First-principles data

r²SCAN run on Fe5Ni [Cmmm] finished: cell volume V (12 atoms) = 139.6 Å³, volume per atom = 11.63 Å³
MACE-MPA-0 (machine-learned potential) run on CuSO4 [F-43m] finished: cell volume V (24 atoms) = 490.1 Å³, volume per atom = 20.42 Å³
r²SCAN run on CsH4KRb2 [Cmmm] finished: cell volume V = 434.6 Å³, number of formula units Z = 2
r²SCAN run on GaRh3 [I4/mmm] finished: cell volume V (8 atoms) = 109.9 Å³
GGA-PBE run on AlMnSi [P4/nmm] finished: cell volume V (Z = 2) = 84.18 Å³, volume per atom = 14.03 Å³
r2SCAN+rVV10 run on O3TeTl2 [P21/c] finished: cell volume V (24 atoms) = 476.2 Å³, volume per atom = 19.84 Å³
r²SCAN run on TaFe2Pt9 [P4/mmm] finished: cell volume V = 180.0 Å³, number of formula units Z = 1
r²SCAN run on CsCl-type AlRu finished: cell volume V = 26.52 Å³, number of atoms in the cell = 2, volume per atom = 13.26 Å³
r2SCAN+rVV10 run on AlAuS2 [Pccm] finished: cell volume V = 176.6 Å³, number of atoms in the cell = 8, volume per atom = 22.08 Å³
MS2 run on CaCAs2 [R-3m] finished: cell volume V (hexagonal axes, 12 atoms) = 362.5 Å³
r²SCAN run on monoclinic AlNbO4 [C2/m] finished: cell volume V = 283.4 Å³, number of atoms in the cell = 24, volume per atom = 11.81 Å³
LDA run on BaCaO6Sn2 [P4/mmm] finished: cell volume V = 130.3 Å³, number of formula units Z = 1, volume per atom = 13.03 Å³